DFT results

According to DFT-r2SCAN, orthorhombic FeMn3 (space group Pmmm) has a net magnetic moment μ of 1.39 μB per atom. According to r2SCAN shifted to the HSE06 gap, monoclinic InNi2Zr2Sb (space group Pm) has a refractive index in the long-wavelength limit of 4.76, a high-frequency dielectric constant of 22.7, a n(589 nm) of 4.51, a birefringence Δn at long wavelengths of 0.037, a birefringence Δn at 589 nm of 0.190 and a direct optical absorption onset E_onset at 1 μm⁻¹ of 0.52 eV. According to r2SCAN+rVV10, rhombohedral Ge3Se4 (space group R-3m) has an exfoliation energy per unit area of 21.8 meV/Å² and an exfoliation energy E_exf (dispersion term omitted) of 5.82 meV/Å². According to DFT-r2SCAN, Sc2Pt2In3Al (space group Cm) has an unscreened Drude plasma energy of 3.76 eV, a minimum unscreened plasma energy over polarizations of 3.16 eV, an energy of the lowest-lying plasmon of 13.11 eV, a plasmonic quality factor −ε_1/ε_2 at 633 nm of 0.06, an α_s (opaque sample) of 44 % and a visible transmittance T_vis at a film thickness of 10 nm of 25 %. According to DFT-r2SCAN, LiSm2OsO6 (space group P21/c) (at 300 K) has a κ_L of 3.7 W m-1 K-1, an isotopically pure κ_ph of 3.7 W m-1 K-1, a κ_L at 100 nm grain size of 2.6 W m-1 K-1, a phononic thermal diffusivity of 1.3 mm²/s, a C_V/V of 2.75 MJ/(m³ K) and a heat-capacity-weighted anharmonic linewidth (% of frequency) of 3.2. According to DFT-HSE06, cubic ZnRa2SO6 (space group Fm-3m) (remark: doubtful) has a calculated E_g^dir of 1.166 eV. At the DFT-r2SCAN level, orthorhombic KMoO6P (space group Fddd) (remark: without LO-TO splitting) shows a highest Γ-point phonon frequency of 1164 cm^-1. According to DFT-r2SCAN, triclinic InAsO4·H2O (space group P-1) has an indium electric field gradient (V_zz) of 4.26 ×10²¹ V/m², a η of the EFG at In of 0.51, a magnitude of the In quadrupole coupling constant of 79.5 MHz, a highest-frequency In NQR line of 13.0 MHz, an arsenic electric field gradient (V_zz) of 4.34 ×10²¹ V/m² and a η of the EFG at As of 0.69. According to DFT-r2SCAN, NpBC (space group Cmcm) has a calculated density of 11.46 g/cc, an energy relative to competing phases of -27 meV atom⁻¹, a cohesive energy of 6.53 eV atom⁻¹ and a DOS at the Fermi level of 0.26 per eV per atom. At the r2SCAN+rVV10 level, Cmmm Nb5B6(010) on Im-3m W(110) shows a work of separation of 4.99 J/m^2, a shortest nearest-neighbor distance across the interface of 2.64 angstrom and a CPD of -1.05 eV. At the DFT-r2SCAN level, Sc2Pt4AlGe (space group Amm2) shows a R(450 nm) of 47 %, a R(550 nm) of 50 %, a R(633 nm) of 50 % and a R(650 nm) of 50 %. At the DFT-r2SCAN level, L21 SnMnCo2 (T = 300 K) shows a median mean free path of heat carriers of 27 nm, a median phonon group velocity (heat-carrying modes) of 2.5 km/s and a median lifetime of heat-carrying phonons of 11 ps.